Simulation summary

* rhombohedral HfMn₃Ba₄O₁₂ [R3̄m, #166]: r²SCAN+U elastic tensor component C11 246 GPa, elastic tensor component C12 78.0 GPa, elastic tensor component C13 71.1 GPa, elastic tensor component C33 287 GPa, elastic tensor component C44 47.2 GPa, elastic tensor component C14 -0.4 GPa
* monoclinic Rh₂MnNa₂S₆ [C2/m, #12]: r²SCAN elastic tensor component C46 8.8 GPa